Q: What does r2SCAN give for CsK2P (Fm-3m, #225)?
A: The formation energy per atom is -0.31 eV atom⁻¹.

Task: estimate the r2SCAN result for K3Pd2H3 (R-3m, #166).
Answer: formation energy per atom -0.12 eV atom⁻¹

Q: What does r2SCAN+U+rVV10 give for LiFeRuI6 (P312, #149)?
A: The formation energy per atom is -0.46 eV atom⁻¹.

Task: estimate the r2SCAN+rVV10 result for CsYTe2 (R-3m, #166).
Answer: formation energy per atom -1.66 eV atom⁻¹